First-principles data

Ga5As3S3 [Pmm2], Ga vacancy, site 1a at 0 0 0 | r2SCAN with HSE06 band edges | E_ZPL (hole capture, initial charge 0): 0.92 eV | Franck–Condon shift for hole capture at charge 0: 0.71 eV | average phonon energy for hole capture in charge state 0: 19 meV | Huang–Rhys factor (lower bound) for hole capture in the 0 charge state: 37.4 | classical barrier for nonradiative hole capture in charge state 0: 0.02 eV
K₂Cd(SeO₃)₂ [R3̄m], H interstitial defect | r2SCAN with HSE06 band edges (remark: further charges may be stable) | E_ZPL (hole capture, initial charge -1): 3.31 eV | Franck–Condon shift for hole capture at charge -1: 1.16 eV | average phonon energy for hole capture in charge state -1: 59 meV | classical barrier for nonradiative hole capture in charge state -1: 1.00 eV | vertical emission energy for radiative hole capture by the -1 state: 2.16 eV | PL FWHM (300 K, hole capture, initial charge -1): 0.68 eV
ZnAs₂ [P4₃2₁2], Si-on-As substitution, Wyckoff site 8b, x = 0.17, y = 0.69, z = 0.45 | r2SCAN with HSE06 band edges | ZPL (e⁻ capture at q = 0): 1.30 eV | relaxation energy for electron capture in charge state 0: 0.10 eV | mean energy of the phonons coupled to electron capture by a center of charge 0: 31 meV | lower limit on the Huang–Rhys factor for electron capture by a center of charge 0: 3.4 | configuration-coordinate crossing-point barrier for electron capture by the 0 charge state: 3.43 eV | emission peak energy for radiative electron capture in charge state 0: 1.19 eV
Ba₄PtTi₂O₁₀ [Cmce], La-on-Ba substitution, Wyckoff site 8f, x = 0, y = 0.03, z = 0.36 | r2SCAN with HSE06 band edges | E_ZPL (hole capture, initial charge -1): 2.56 eV | Franck–Condon shift for hole capture at charge -1: 1.25 eV | average phonon energy for hole capture in charge state -1: 42 meV | Huang–Rhys factor (lower bound) for hole capture in the -1 charge state: 29.9 | classical barrier for nonradiative hole capture in charge state -1: 0.35 eV | vertical emission energy for radiative hole capture by the -1 state: 1.31 eV
Li2Mg2(SO4)3 [Pbcn], Li on Mg's site | r2SCAN with HSE06 band edges (remark: further charges may be stable) | ZPL (e⁻ capture at q = 0): 5.66 eV | relaxation energy for electron capture in charge state 0: 1.66 eV | mean energy of the phonons coupled to electron capture by a center of charge 0: 94 meV | lower limit on the Huang–Rhys factor for electron capture by a center of charge 0: 17.7 | configuration-coordinate crossing-point barrier for electron capture by the 0 charge state: 2.41 eV | emission peak energy for radiative electron capture in charge state 0: 4.00 eV
ordered Mg₀.₅Zn₀.₅Se [P4̄m2], Se interstitial | r2SCAN+rVV10 with HSE06 band edges (remark: further charges may be stable) | ZPL (e⁻ capture at q = +1): 2.64 eV | relaxation energy for electron capture in charge state +1: 0.26 eV | mean energy of the phonons coupled to electron capture by a center of charge +1: 28 meV | lower limit on the Huang–Rhys factor for electron capture by a center of charge +1: 9.4 | configuration-coordinate crossing-point barrier for electron capture by the +1 charge state: 5.42 eV | emission peak energy for radiative electron capture in charge state +1: 2.38 eV
sulvanite-type Cu3TaS4 [P-43m], interstitial S | r2SCAN with HSE06 band edges | ZPL (e⁻ capture at q = +1): 2.30 eV | relaxation energy for electron capture in charge state +1: 0.16 eV | mean energy of the phonons coupled to electron capture by a center of charge +1: 22 meV | lower limit on the Huang–Rhys factor for electron capture by a center of charge +1: 7.3 | configuration-coordinate crossing-point barrier for electron capture by the +1 charge state: 7.02 eV | emission peak energy for radiative electron capture in charge state +1: 2.14 eV
ordered Mg₀.₇₅Zn₀.₂₅Te [P4̄3m], Zn vacancy | r2SCAN+rVV10 with HSE06 band edges | ZPL (e⁻ capture at q = -1): 1.48 eV | relaxation energy for electron capture in charge state -1: 0.43 eV | mean energy of the phonons coupled to electron capture by a center of charge -1: 24 meV | lower limit on the Huang–Rhys factor for electron capture by a center of charge -1: 18.4 | configuration-coordinate crossing-point barrier for electron capture by the -1 charge state: 0.63 eV | emission peak energy for radiative electron capture in charge state -1: 1.05 eV
c-In₂O₃, Ru-on-In substitution, site at 0 0 0, multiplicity 8, Wyckoff letter a | r2SCAN with HSE06 band edges (remark: further charges may be stable) | E_ZPL (hole capture, initial charge +1): 1.66 eV | Franck–Condon shift for hole capture at charge +1: 0.54 eV | average phonon energy for hole capture in charge state +1: 64 meV | Huang–Rhys factor (lower bound) for hole capture in the +1 charge state: 8.5 | classical barrier for nonradiative hole capture in charge state +1: 0.57 eV | vertical emission energy for radiative hole capture by the +1 state: 1.11 eV
BaPdS₂ [Cmcm], Pd on the Ba site | r2SCAN+rVV10 with HSE06 band edges | E_ZPL (hole capture, initial charge -2): 1.04 eV | Franck–Condon shift for hole capture at charge -2: 0.21 eV | average phonon energy for hole capture in charge state -2: 21 meV | Huang–Rhys factor (lower bound) for hole capture in the -2 charge state: 9.7 | classical barrier for nonradiative hole capture in charge state -2: 0.83 eV | vertical emission energy for radiative hole capture by the -2 state: 0.83 eV
ZnAlAsS [R3m], Li-on-Zn substitution | r2SCAN with HSE06 band edges (remark: further charges may be stable) | ZPL (e⁻ capture at q = 0): 1.92 eV | relaxation energy for electron capture in charge state 0: 0.62 eV | mean energy of the phonons coupled to electron capture by a center of charge 0: 34 meV | lower limit on the Huang–Rhys factor for electron capture by a center of charge 0: 18.4 | configuration-coordinate crossing-point barrier for electron capture by the 0 charge state: 0.68 eV | emission peak energy for radiative electron capture in charge state 0: 1.30 eV
YWN₃ [C2/c], C-on-N substitution, Wyckoff site 8f, x = 0.14, y = 0.5, z = 0.44 | r2SCAN with HSE06 band edges (remark: further charges may be stable) | ZPL (e⁻ capture at q = 0): 2.32 eV | relaxation energy for electron capture in charge state 0: 0.37 eV | mean energy of the phonons coupled to electron capture by a center of charge 0: 66 meV | emission peak energy for radiative electron capture in charge state 0: 1.95 eV
MgO [Fm3̄m], Fe interstitial defect | DD-RSH-CAM (remark: further charges may be stable) | E_ZPL (hole capture, initial charge +1): 5.64 eV | Franck–Condon shift for hole capture at charge +1: 1.63 eV | average phonon energy for hole capture in charge state +1: 64 meV | Huang–Rhys factor (lower bound) for hole capture in the +1 charge state: 25.5 | classical barrier for nonradiative hole capture in charge state +1: 2.46 eV | vertical emission energy for radiative hole capture by the +1 state: 4.01 eV
La₃MgAlS₇ [P6₃], Sc-on-Mg substitution | r2SCAN with HSE06 band edges | E_ZPL (hole capture, initial charge 0): 2.67 eV | Franck–Condon shift for hole capture at charge 0: 0.39 eV | average phonon energy for hole capture in charge state 0: 30 meV | Huang–Rhys factor (lower bound) for hole capture in the 0 charge state: 12.8 | classical barrier for nonradiative hole capture in charge state 0: 3.35 eV | vertical emission energy for radiative hole capture by the 0 state: 2.28 eV
BiInTeS₂ [P2₁/m], Pb-on-Bi substitution | r2SCAN+rVV10 with HSE06 band edges | ZPL (e⁻ capture at q = 0): 1.27 eV | relaxation energy for electron capture in charge state 0: 0.16 eV | emission peak energy for radiative electron capture in charge state 0: 1.12 eV | emission bandwidth at 300 K for electron capture by a center of charge 0: 0.21 eV
karrooite (MgTi2O5) [Cmcm], Ti on Mg's site | r2SCAN with HSE06 band edges (remark: further charges may be stable) | E_ZPL (hole capture, initial charge +1): 3.73 eV | Franck–Condon shift for hole capture at charge +1: 0.82 eV | average phonon energy for hole capture in charge state +1: 82 meV | Huang–Rhys factor (lower bound) for hole capture in the +1 charge state: 10.1 | classical barrier for nonradiative hole capture in charge state +1: 2.56 eV | vertical emission energy for radiative hole capture by the +1 state: 2.90 eV